First-principles data

When MgTi2CN2 in P-3m1 is calculated with r2SCAN, quasi-harmonic to first order, at constant pressure, with the electrons' part, if any, the r2SCAN isobaric heat capacity at 300 K is 109.8 J/(mol K). When BaSiF6 in R-3m is calculated with r2SCAN, quasi-harmonic to first order, at constant pressure, with the electrons' part, if any, the r2SCAN isobaric heat capacity at 300 K is 157.6 J/(mol K). We ran r2SCAN, quasi-harmonic to first order, at constant pressure on La2Zr2O7 in Fd-3m and found that its r2SCAN isobaric heat capacity at 300 K is 228 J/(mol K). When Tm2NiPd3In2 in Pn-3m is calculated with r2SCAN, quasi-harmonic to first order, at constant pressure, with the electrons' part, if any, the r2SCAN isobaric heat capacity at 300 K is 204.8 J/(mol K). When TcSb in P6_3/mmc is calculated with r2SCAN, quasi-harmonic to first order, at constant pressure, the r2SCAN isobaric heat capacity at 300 K is 49.2 J/(mol K). We ran r2SCAN, quasi-harmonic to first order, at constant pressure, with the electrons' part, if any on K4Mg4H3F9 in Pm-3n and found that its r2SCAN isobaric heat capacity at 300 K is 400 J/(mol K). We ran r2SCAN+rVV10, quasi-harmonic to first order, at constant pressure, with the electrons' part, if any on RbOH in Cmc2_1 and found that its r2SCAN isobaric heat capacity at 300 K is 56.4 J/(mol K). We ran r2SCAN, quasi-harmonic to first order, at constant pressure, with the electrons' part, if any on Ca2Ir3Al9 in Cmcm and found that its r2SCAN isobaric heat capacity at 300 K is 319 J/(mol K).